{"compound": "HfGeO₄", "space_group": "Cmmm, orthorhombic", "method": "PBEsol", "lowest optical phonon frequency at Γ (imaginary shown as negative) [1/cm]": 132.1, "⟨ε_∞⟩": 4.686, "n_avg (long-wavelength limit, mean over directions)": 2.165}
{"compound": "GaInSeTe", "space_group": "R3m, rhombohedral", "system": "isolated sheet, number of layers: 1", "method": "PET-OMat-S+D3(BJ) (machine-learned potential)", "cleavage energy E_cl [J/m^2]": 0.32}